{"compound": "triclinic yttrium indium gallium nitride (YIn2Ga9N12)", "space_group": "P1", "method": "r2SCAN", "cell volume V (24 atoms) [Å³]": 301.0}
{"compound": "NbWS2Te2", "space_group": "Cm", "method": "rev-vdW-DF2", "cell volume V (12 atoms) [Å³]": 261.7}
{"compound": "TaNbW6", "space_group": "P4/mmm", "method": "PET-OMAD-S (machine-learned potential)", "cell volume V [Å³]": 128.7, "number of formula units Z": 1}
{"compound": "wurtzite ZnTe", "space_group": "P6_3mc", "method": "MACE-MPA-0 (machine-learned potential)", "cell volume V [Å³]": 119.7, "number of formula units Z": 2, "volume per atom [Å³]": 29.92}
{"compound": "rhombohedral ordered Cs0.5Rb0.5H", "space_group": "R3m", "method": "SCAN", "cell volume V (hexagonal axes, 12 atoms) [Å³]": 346.1, "volume per atom [Å³]": 28.85}
{"compound": "triclinic ordered Sr2AsCl0.5Br0.5", "space_group": "P-1", "method": "PET-MAD-S 1.6+D3(BJ) (machine-learned potential)", "cell volume V [Å³]": 494.4, "number of atoms in the cell": 16}
{"compound": "1T-VSeS", "method": "SCAN+rVV10", "cell volume V (Z = 1) [Å³]": 55.26}
{"compound": "FeB-type LaSi", "space_group": "Pnma", "method": "r2SCAN+D3", "cell volume V [Å³]": 203.7, "number of formula units Z": 4, "volume per atom [Å³]": 25.46}
{"compound": "δ-Ni2Si", "method": "PBEsol", "cell volume V [Å³]": 127.4, "number of formula units Z": 4}
{"compound": "rhombohedral ordered K0.5Na0.5TlCl3", "space_group": "R3", "method": "r2SCAN+rVV10", "cell volume V (hexagonal axes, 30 atoms) [Å³]": 827.7}
{"compound": "tetragonal ZrPtAu intermetallic", "space_group": "I4mm", "method": "r2SCAN+rVV10", "cell volume V [Å³]": 107.2, "number of formula units Z": 2}
{"compound": "monoclinic Si3C2Sn", "space_group": "Cm", "method": "PET-OMat-S (machine-learned potential)", "cell volume V [Å³]": 388.0, "number of formula units Z": 4}
{"compound": "Lu2Sn2O7", "space_group": "Fd-3m", "method": "r2SCANh", "cell volume V (88 atoms) [Å³]": 1085}
{"compound": "trigonal YCuZnAsP", "space_group": "P3m1", "method": "r2SCAN", "cell volume V (5 atoms) [Å³]": 92.85}
{"compound": "monoclinic CuZnHgBSe4", "space_group": "C2", "method": "PBEsol", "cell volume V [Å³]": 327.5, "number of atoms in the cell": 16}
{"compound": "tetragonal Co3NiAg2Al6 intermetallic", "space_group": "I4mm", "method": "HISS", "remark": "doubtful", "cell volume V [Å³]": 319.5, "number of formula units Z": 2}
{"compound": "MgSO", "space_group": "Imm2", "method": "HSE06", "cell volume V [Å³]": 87.55, "number of atoms in the cell": 6}
{"compound": "rhombohedral lithium magnesium fluoride (LiMgF3)", "space_group": "R-3", "method": "r2SCAN", "cell volume V (hexagonal axes, Z = 6) [Å³]": 300.9}
{"compound": "chalcopyrite AgGaS2", "space_group": "I-42d", "method": "r2SCAN", "cell volume V (Z = 4) [Å³]": 344.3}
{"compound": "Zr4Pt13Au3", "space_group": "Pmm2", "method": "r2SCAN", "cell volume V (20 atoms) [Å³]": 328.2}
{"compound": "orthorhombic SnSi2O6", "space_group": "C222", "method": "rigid-ion Morse (force field)", "cell volume V (Z = 2) [Å³]": 302.6, "volume per atom [Å³]": 16.81}
{"compound": "tetragonal calcium scandium manganese silicide (CaScMn4Si4)", "space_group": "P4/mmm", "method": "r2SCAN", "cell volume V [Å³]": 164.9, "number of formula units Z": 1, "volume per atom [Å³]": 16.49}
{"compound": "orthorhombic cesium sodium titanium phosphide (Cs3Na2TiP3)", "space_group": "Cmce", "method": "r2SCAN+rVV10", "cell volume V (72 atoms) [Å³]": 2155, "volume per atom [Å³]": 29.93}
{"compound": "cubic IrAu3 intermetallic", "space_group": "Pm-3m", "method": "vdW-DF-cx", "cell volume V [Å³]": 66.57, "number of atoms in the cell": 4}
{"compound": "orthorhombic AlVO2(BO3)", "space_group": "Cmc2_1", "method": "r2SCAN+U", "cell volume V (32 atoms) [Å³]": 297.0, "volume per atom [Å³]": 9.280}
{"compound": "trigonal technetium osmium carbide (Tc2Os3C)", "space_group": "P-3m1", "method": "r2SCAN", "cell volume V [Å³]": 151.6, "number of atoms in the cell": 12}
{"compound": "C14H12N2O5S", "space_group": "P21", "method": "r2SCAN+rVV10", "cell volume V [Å³]": 651.4, "number of formula units Z": 2}
{"compound": "orthorhombic TiNbSiGe", "space_group": "Pmmm", "method": "PET-OMat-S (machine-learned potential)", "cell volume V (Z = 2) [Å³]": 129.2}
{"compound": "tetragonal Ti4IrCu intermetallic", "space_group": "P4/mmm", "method": "r2SCAN", "cell volume V (Z = 1) [Å³]": 92.02}
{"compound": "monoclinic indium tungsten oxide (In2W2O5)", "space_group": "P2_1/c", "method": "r2SCAN+rVV10", "cell volume V [Å³]": 1043, "number of atoms in the cell": 72}
{"compound": "CaAg2HfO4", "space_group": "P2/c", "method": "r2SCAN", "cell volume V (16 atoms) [Å³]": 245.4}
{"compound": "NiGe6", "space_group": "P-3m1", "method": "r2SCAN", "cell volume V (Z = 9) [Å³]": 1287, "volume per atom [Å³]": 20.43}